C18H42O2OsP2 [P-1], 189Os Mössbauer spectrum by r2SCAN+rVV10 → isomer shift against a source of ¹⁸⁹Ir (Os) -2.02 mm/s
Cs2OsBr2F4 [Fmmm], 189Os Mössbauer spectrum by r2SCAN+rVV10 → isomer shift against a source of ¹⁸⁹Ir (Os) 1.09 mm/s
Fr5OsO6 [C2/m], 189Os Mössbauer spectrum by r2SCAN → isomer shift against a source of ¹⁸⁹Ir (Os) -1.60 mm/s
ThOs2 [Fd-3m], 189Os Mössbauer spectrum by r2SCAN → isomer shift against a source of ¹⁸⁹Ir (Os) -1.22 mm/s